* CdCsH$_5$Rb$_2$ [I4/mcm, No. 140], point defect H$_{\mathrm{i}}$: DFT-HSE06 transition level above valence band (+1/-1) 2.60 eV, transition level below conduction band (+1/-1) 1.18 eV